Crystal & Space group & Case & Method & Remark & Result \\
\hline
Sc4Rh & I4/m & - & r2SCAN+rVV10, for the best-conducting or the mean polarisation & above a zero of ε1 at 2.01 eV that is too damped to count & lowest plasmon energy for the most conductive or the average polarisation 12.72 eV \\
Ag₃F₆In & P4₂/mcm, no. 132 & - & r2SCAN+rVV10 & - & D_calc 6.57 g/cc; energy above the lowest-energy combination of other phases 58 meV/atom; E_coh 3.55 eV atom⁻¹ \\
C₁₂H₁₀CdCl₂N₂O₆ & P2₁/c, no. 14 & - & r2SCAN+rVV10 & - & electric field gradient Vzz at Cl 36.0 ×10²¹ V/m²; chlorine electric field gradient (EFG) asymmetry parameter 0.11; size of the Cl NMR quadrupolar coupling CQ 71.2 MHz; highest zero-field quadrupole resonance frequency of the Cl nuclei 35.7 MHz \\
A15 AsV₃ & Pm3̄n, no. 223 & - & r2SCAN & - & total magnetic moment per atom 0.00 μB per atom \\
Ir₃Rh₂ & I4/mmm, no. 139 & neutral Rh vacancy, calculated in a cell of 25 atoms & optB88-vdW & - & density of electronic states g(E) within roughly 0.4 eV on either side of the Fermi level 1.131 states/eV per atom \\
C14H12CuN8S2 & C2/c & - & r2SCAN+rVV10 & - & B0 17 GPa \\
AmF₇Ta & P2₁/m, no. 11 & - & r2SCAN & - & dNN(Ta–F) 1.93 Å; dNN(Am–F) 2.48 Å \\
LaNi₂Sc & Amm2, no. 38 & - & r2SCAN & - & average volume per atom 19.4 Å^3/atom \\
BNa₃P₂ & P2₁/c, no. 14 & S dopant on a P site, on the 4e position, fractional coordinates 0.0, 0.72, 0.36 & r2SCAN with HSE06 band edges & - & ZPL position for hole capture by a center of charge 0 1.45 eV; relaxation energy for hole capture in charge state 0 1.14 eV; mean phonon energy Eph for capture of a hole by the 0 charge state 48 meV; lower bound on the HR factor for hole capture at charge 0 23.7; classical hole capture barrier (q = 0) 0.02 eV \\
BiSe₄Sr₆ & Cmcm, no. 63 & - & r2SCAN+rVV10 & - & mean Bader basin volume V_Bader of Sr 21.6 Å^3; mean Bader basin volume V_Bader of Bi 62.8 Å^3; mean Bader basin volume V_Bader of Se 41.9 Å^3 \\
Ag₄F₇Na & P1, no. 1 & - & HSE06 & - & calculated band-gap energy 1.80 eV \\
C₈H₆F₈N₄O₈ & P2₁/c, no. 14 & - & r2SCAN+rVV10 & - & mean Bader basin volume V_Bader of C 4.7 Å^3; mean Bader basin volume V_Bader of H 4.5 Å^3; mean Bader basin volume V_Bader of O 15.5 Å^3; mean Bader basin volume V_Bader of N 8.9 Å^3; mean Bader basin volume V_Bader of F 13.6 Å^3 \\
lanthanum fluoride selenide & P6̄m2, no. 187 & - & r2SCAN & - & modulus of rigidity 42.6 GPa; modulus of elasticity in tension 110 GPa; ν 0.29; D_calc 6.13 g/cc; K 84.0 GPa; A^U 0.35 \\
NbSe₈TiW₂ & P6̄m2, no. 187 & Mo dopant on a W site, site fraction 1/8 & rVV10 & - & substitution energy E_sub -0.43 eV \\
LaMg2Ga4 & Immm & - & r2SCAN & - & real part ε1 of the complex permittivity for 633 nm light 4.8; absorptive part ε2 of the complex permittivity for 633 nm light 23 \\
Al₃CoRh₂ & P4/mmm, no. 123 & neutral Al vacancy (14-fold site), relative to the pure elements, supercell of 24 atoms & OFR2 & doubtful: it includes the strain energy of another functional's geometry & defect formation enthalpy ΔHf 3.10 eV \\
Ag₂In₂S₃Te & C2, no. 5 & (201̄) facet, S termination above In, from the bulk band edges & r2SCAN+rVV10 & - & CBM depth below vacuum 5.00 eV \\
C₉H₁₆ClNO₅ & P1̄, no. 2 & - & r2SCAN+rVV10 & - & electric field gradient Vzz at N 1.79 ×10²¹ V/m²; nitrogen electric field gradient (EFG) asymmetry parameter 0.10; size of the N NMR quadrupolar coupling CQ 0.886 MHz; highest zero-field quadrupole resonance frequency of the N nuclei 0.687 MHz; electric field gradient Vzz at Cl -3.29 ×10²¹ V/m²; chlorine electric field gradient (EFG) asymmetry parameter 0.55 \\
AlCoLiTa & F4̄3m, no. 216 & neutral antisite Li on the Ta sublattice, calculated in a cell of 32 atoms & PBEsol & doubtful: the moment doesn't fit the electron count, so bands are partly filled on this k-mesh & calculated largest Eg near the Fermi energy 0.854 eV; calculated highest occupied to lowest unoccupied eigenvalue gap 0.000 eV \\
Ag₆In₂Mg & P4₂/mnm, no. 136 & - & r2SCAN & - & R at λ = 450 nm 71 %; R at λ = 550 nm 71 %; R at λ = 633 nm 74 %; R at λ = 650 nm 74 % \\
Ni5Pt4Cu4 & I4/m & - & r2SCAN & - & magnetisation μ0M 0.35 T; spin polarization of the density of states at the Fermi level -70 % \\
MgNiGa & I4mm & - & MS0 & - & density of electronic states g(E) within roughly 0.2 eV on either side of the Fermi level 0.365 states/eV per atom; average vF 6.191 10⁵ m/s \\
Ag₂BaGa & R3̄m, no. 166 & - & r2SCAN & - & ρ × λ (worst axis) 77.7 ×10⁻¹⁶ Ω m² \\
O₉Ta₂Ti₂ & P2/m, no. 10 & - & HSE06 & - & calculated band-gap energy 3.07 eV \\